HSE06+D3 predicts that ilmenite-type TlSbO3 has a conventional cell volume (hexagonal axes, 30 atoms) of 512.1 Å³ and a volume per atom of 17.07 Å³.